Computed values

Calculations on Ba2HfTe4 in P21/m, No. 11 with r2SCAN+rVV10 yield a VBM-referenced center of mass of the occupied Te 5p partial DOS of -1.59 eV.

Calculations on Cs4NaPa3Se8 in R-3m, No. 166 with r2SCAN+rVV10 yield a VBM-referenced center of mass of the occupied Se 4p partial DOS of -3.36 eV.

Calculations on Cs3ScU2Te6 in C2/m, No. 12 with r2SCAN+rVV10 yield a VBM-referenced center of mass of the occupied U 5f partial DOS of -0.21 eV, a Te 5s orbital occupancy per atom of 1.7, a VBM-referenced center of mass of the occupied Te 5s partial DOS of -11.28 eV, a Te 5p orbital occupancy per atom of 4.8 and a VBM-referenced center of mass of the occupied Te 5p partial DOS of -2.76 eV.

Calculations on Tl2CaFeCl6 in P21/c, No. 14 with r2SCAN+U+rVV10 yield a VBM-referenced center of mass of the occupied Cl 3p partial DOS of -2.37 eV.

Calculations on CoGa2Br6Cl2 in C2/m, No. 12 with r2SCAN+U+rVV10 yield a VBM-referenced center of mass of the occupied Br 4p partial DOS of -1.47 eV, a Cl 3p orbital occupancy per atom of 5.4 and a VBM-referenced center of mass of the occupied Cl 3p partial DOS of -2.33 eV.

Calculations on Sb2TeS2 in R-3m with r2SCAN+rVV10 yield a VBM-referenced center of mass of the occupied Te 5p partial DOS of -2.37 eV, a S 3p orbital occupancy per atom of 4.5 and a VBM-referenced center of mass of the occupied S 3p partial DOS of -2.92 eV.

With r2SCAN+rVV10, we obtain for WMoSeS3 in P3m1, No. 156 a VBM-referenced center of mass of the occupied S 3p partial DOS of -4.19 eV.

Calculations on Ca3GeTe4 in Pmn21, No. 31 with r2SCAN+rVV10 yield a VBM-referenced center of mass of the occupied Te 5p partial DOS of -1.68 eV.

With r2SCAN+rVV10, we obtain for AgUSe3 in R-3 a VBM-referenced center of mass of the occupied Se 4p partial DOS of -2.07 eV.

Calculations on Cs3Pu2Cl9 in R-3c, No. 167 with r2SCAN+U yield a VBM-referenced center of mass of the occupied Cl 3p partial DOS of -2.66 eV.

With r2SCAN+rVV10, we obtain for Rb4Bi3SbSe8 in R-3m a VBM-referenced center of mass of the occupied Sb 5s partial DOS of -7.76 eV, a Sb 5p orbital occupancy per atom of 2.3, a Se 4p orbital occupancy per atom of 4.8 and a VBM-referenced center of mass of the occupied Se 4p partial DOS of -1.83 eV.

With r2SCAN+rVV10, we obtain for Cs3GeTe3 in C2/c, No. 15 a VBM-referenced center of mass of the occupied Te 5s partial DOS of -9.78 eV, a Te 5p orbital occupancy per atom of 4.8 and a VBM-referenced center of mass of the occupied Te 5p partial DOS of -1.03 eV.

Calculations on Y3TeBr7 in Cm, No. 8 with r2SCAN+rVV10 yield a VBM-referenced center of mass of the occupied Br 4p partial DOS of -2.28 eV.

Calculations on Rb3Cr2NpSe6 in C2/m with r2SCAN+rVV10 yield a VBM-referenced center of mass of the occupied Np 5f partial DOS of -0.57 eV, a Se 4p orbital occupancy per atom of 4.8 and a VBM-referenced center of mass of the occupied Se 4p partial DOS of -2.93 eV.

Calculations on CaAcPH2 in Cmcm, No. 63 with r²SCAN yield a VBM-referenced center of mass of the occupied H 1s partial DOS of -3.99 eV.

Calculations on Ag3GaSe3 in P21/c with r²SCAN yield a VBM-referenced center of mass of the occupied Se 4p partial DOS of -2.79 eV.

With r2SCAN+rVV10, we obtain for KNbH2Cl8 in P-1, No. 2 a VBM-referenced center of mass of the occupied Cl 3p partial DOS of -1.42 eV.

With r2SCAN+U, we obtain for KCdUCl6 in P-31c, No. 163 a VBM-referenced center of mass of the occupied U 5f partial DOS of -0.07 eV, a Cl 3p orbital occupancy per atom of 5.5 and a VBM-referenced center of mass of the occupied Cl 3p partial DOS of -4.02 eV.

Calculations on TlAgPb2Cl6 in R3, No. 146 with r2SCAN+rVV10 yield a VBM-referenced center of mass of the occupied Pb 6s partial DOS of -6.25 eV, a Pb 6p orbital occupancy per atom of 1.2, a Cl 3p orbital occupancy per atom of 5.5 and a VBM-referenced center of mass of the occupied Cl 3p partial DOS of -2.21 eV.

With r²SCAN, we obtain for Sr2ZnUS5 in Cmc21, No. 36 a VBM-referenced center of mass of the occupied S 3p partial DOS of -3.11 eV.

Calculations on Cs2NaCeCl6 in Fm-3m with r2SCAN+U yield a VBM-referenced center of mass of the occupied Cl 3p partial DOS of -3.08 eV.

With r2SCAN+rVV10, we obtain for Rb3Nb6SBr17 in C2/c a VBM-referenced center of mass of the occupied Br 4p partial DOS of -3.97 eV.

With r2SCAN+rVV10, we obtain for CsAgPS3 in C2/m, No. 12 a VBM-referenced center of mass of the occupied S 3p partial DOS of -2.19 eV.

With r²SCAN, we obtain for KPtPaS3 in Cmcm, No. 63 a VBM-referenced center of mass of the occupied Pa 5f partial DOS of -1.86 eV, a S 3p orbital occupancy per atom of 4.5 and a VBM-referenced center of mass of the occupied S 3p partial DOS of -3.84 eV.

Calculations on NaCuUS3 in Cmcm, No. 63 with r²SCAN yield a VBM-referenced center of mass of the occupied S 3p partial DOS of -3.32 eV.

Calculations on Na2AgSbI6 in R3, No. 146 with r2SCAN+rVV10 yield a VBM-referenced center of mass of the occupied I 5p partial DOS of -1.94 eV.

With r2SCAN+rVV10, we obtain for BaGdAgTe2Se in Cmcm, No. 63 a VBM-referenced center of mass of the occupied Se 4p partial DOS of -2.73 eV.

With r2SCAN+rVV10, we obtain for BaAcSbTe in R3m, No. 160 a VBM-referenced center of mass of the occupied Sb 5s partial DOS of -7.66 eV, a Sb 5p orbital occupancy per atom of 4.3, a VBM-referenced center of mass of the occupied Sb 5p partial DOS of -0.77 eV, a Te 5s orbital occupancy per atom of 1.7, a VBM-referenced center of mass of the occupied Te 5s partial DOS of -10.43 eV and a Te 5p orbital occupancy per atom of 4.9.

Calculations on cesium tetrabromothallate(III) in P212121, No. 19 with r2SCAN+rVV10 yield a VBM-referenced center of mass of the occupied Br 4p partial DOS of -1.18 eV.

With r2SCAN+rVV10, we obtain for BaCaSnBr6 in P42nm a VBM-referenced center of mass of the occupied Br 4p partial DOS of -1.88 eV.

Calculations on RbNaPb2I6 in R3, No. 146 with r2SCAN+rVV10 yield a VBM-referenced center of mass of the occupied I 5p partial DOS of -1.51 eV.

With r2SCAN+rVV10, we obtain for RbPb3Br7 in C2/m a VBM-referenced center of mass of the occupied Br 4p partial DOS of -1.59 eV.